First-principles data

At the r²SCAN+rVV10 shifted to the HSE06 gap level, I5KTl4 (Immm) shows a refractive index at 589 nm (along a) of 2.40, a refractive index at 589 nm (along b) of 2.44 and a refractive index at 589 nm (along c) of 2.40.
According to PBEsol, RbCaSbI6 (P312) (+0.75% biaxial strain in the (0001) plane) has a theoretical smallest direct gap of 2.498 eV.
At the HSE06 level, an O9Pb3Ti2Zr(100) slab (Pmm2) (terminated by ZrTi2O6 over Pb3O3, from the bulk band edges) shows a surface electron affinity of 2.32 eV.
According to r²SCANh+SOC, orthorhombic Br3CsPb (uniaxially strained by -2.4% along [100]) has a theoretical smallest direct gap of 3.388 eV.
At the r²SCAN+rVV10 level, BrEuO (P4/nmm) shows a field gradient Vzz (O) of -1.57 ×10²¹ V/m², a field gradient's asymmetry (O) of 0.00, a quadrupole coupling size (O) of 0.975 MHz, a highest NQR line (O) of 0.292 MHz, a field gradient Vzz (Br) of -6.51 ×10²¹ V/m² and a field gradient's asymmetry (Br) of 0.00.
At the r²SCAN+rVV10 level, ClLiSeSr (R-3m) shows a mean Bader basin volume (Li) of 4.0 Å³, a mean Bader basin volume (Sr) of 18.9 Å³, a mean Bader basin volume (Se) of 45.1 Å³ and a mean Bader basin volume (Cl) of 33.1 Å³.
According to r²SCAN+rVV10, Sr2SbO2Te2 (C2/m) has a reflectance (450 nm) of 24 %, a reflectance (550 nm) of 25 %, a reflectance (633 nm) of 31 % and a reflectance (650 nm) of 31 %.
According to r²SCAN+rVV10 with HSE06 band edges, F at the Se position in La10Se19 (P42/n) (Wyck. 2a, frac. coords. 0.25 0.25 0.25, most defect-favoring growth limit) (remark: further charges may be stable) has a formation energy with Fermi level at valence band top (charge +1) of 0.40 eV and a formation energy with Fermi level at valence band top (charge -1) of 2.50 eV.
At the r2SCAN level, C substituting for P in Ba5Bi2P (P-1) (1 in 4) shows a lattice constant a of 8.025 Å, a lattice constant b of 9.197 Å, a lattice constant c of 10.44 Å, a mean distance from the doped site to its 6 nearest neighbours of 2.933 Å and a change in volume per atom of -1.452 %.
According to r2SCAN, Ag2Ga7La3 (R-3m) has a reflectance (450 nm) of 62 %, a reflectance (550 nm) of 63 %, a reflectance (633 nm) of 62 % and a reflectance (650 nm) of 63 %.
At the r²SCAN, from the optical spectrum level, Mg3O4Sc (Pm-3m) shows a plasma energy of the free electrons of 4.00 eV.
According to PBEsol, CTa2 (I4/mcm) has a density of states within about 0.2 eV of the Fermi level of 0.438 states/eV per atom.
According to r²SCAN+rVV10 shifted to the HSE06 gap, As2BaCdMg (P3m1) has a refractive index at 589 nm (across c) of 3.60 and a refractive index at 589 nm (along c) of 3.65.
At the HSE06 level, AgBaLaTe3 (P21/m) shows a theoretical band gap of 1.35 eV.
According to HSE06, the O-F pair (O_N–F_i) in GaN has a net spin moment (charge 0) of 0 μB.
According to r2SCAN, a PdSnY(100) slab (Pnma) (terminated by Y over PdSn) has a tensile surface stress averaged over directions of 0.6 N/m.